| formula | symmetry | method | remark | result |
|---|---|---|---|---|
| Cu2ZnGeTeS3 | P1, #1 | r2SCAN+rVV10 | - | volume of the unit cell 161.7 Å³; number of atoms in the cell 8; volume per atom 20.21 Å³ |
| Li2F | P-3m1, #164 | DFT (PBEsol) | - | volume of the unit cell 35.38 Å³; number of atoms in the cell 3 |
| Ni2Sn | Fd-3m, #227 | r2SCAN meta-GGA | - | volume of the conventional unit cell 329.0 Å³; number of formula units Z 8; volume per atom 13.71 Å³ |
| calcite-type NiCO3 | - | PET-OMat-S (machine-learned potential) | - | unit cell volume (hexagonal axes) 280.1 Å³; number of atoms in the cell 30 |
| Ba3Bi4O12 | Im-3m | r2SCAN meta-GGA | - | volume of the unit cell (Z = 2) 626.6 Å³ |
| Hf6Sn3SiO20 | P2/c, #13 | HSE06 hybrid DFT | - | unit-cell volume 694.8 Å³; number of formula units Z 2; volume per atom 11.58 Å³ |
| FeRuPd6Ni4 | C2/m, #12 | DFT (PBEsol) | doubtful: it relaxed to a cell whose proportions differ from the given one's by over 8% | conventional cell volume (Z = 2) 312.0 Å³ |
| MAX-phase Sc2GaC | - | r2SCAN meta-GGA | - | volume of the unit cell 137.9 Å³; number of formula units Z 2; volume per atom 17.24 Å³ |
| MoPt2Ni2Si4 | P3m1, #156 | MACE-MPA-0 (machine-learned potential) | - | cell volume (9 atoms) 135.8 Å³ |
| wurtzite HgS | - | Stillinger-Weber (force field) | - | unit cell volume (Z = 2) 100.5 Å³ |
| TiWMoMn | F-43m, #216 | r2SCAN meta-GGA | - | unit-cell volume (Z = 4) 232.8 Å³ |
| Ba2Ti2SiO8 | Pc, #7 | PBE0 | - | unit cell volume (Z = 2) 409.5 Å³; volume per atom 15.75 Å³ |
| α-quartz GeO2 | - | optB88-vdW | - | unit-cell volume 122.6 Å³; number of formula units Z 3; volume per atom 13.62 Å³ |
| Cs2SrSn2S4 | C2/m, #12 | r2SCAN meta-GGA | - | unit cell volume (Z = 2) 586.2 Å³ |
| Na2Al2STeSe2 | C2, #5 | PET-MAD-S 1.6 (machine-learned potential) | - | unit cell volume 430.4 Å³; number of formula units Z 2; volume per atom 26.90 Å³ |
| Hf2Ir2Co2InSi | P-4m2, #115 | DFT (PBEsol) | - | cell volume 120.7 Å³; number of atoms in the cell 8 |